Calculated properties

Crystal; Symmetry; Case; Method; Remark; Formation energy per atom [eV atom⁻¹]
half-Heusler lithium zinc phosphide; -; -; r²SCAN+rVV10; -; -0.64
FeCo6; No. 12; -; DFT (r2SCAN); -; -0.06
BaEuZn4Si3Ge; No. 38; 1 + 1 superlattice; DFT (r2SCAN); -; -0.39
LaCoPdP2; No. 129; -; DFT (r2SCAN); -; -1.07
half-Heusler HfIrBi; -; -; DFT (r2SCAN); -; -0.71
Hf2NbGa; No. 123; -; PET-MAD-S 1.6 (machine-learned potential); -; -0.24
TiSi4C5; No. 82; -; PET-OMAD-S+D3(BJ) (machine-learned potential); -; -0.17
SbSe2; No. 166; -; HSE06+D3(BJ); doubtful: it includes the strain energy of another functional's geometry; -0.13
Zr2Sb; I4/mmm; -; r²SCAN+SOC; doubtful: it includes the strain energy of another functional's geometry; -0.75
BaB2S4; Cc; -; DFT (r2SCAN); -; -1.15
Hg2SeAt; C2; -; r²SCAN+rVV10; -; -0.19
C13H17BrCl2N2OPtS; P-1; -; r²SCAN+rVV10; -; -0.17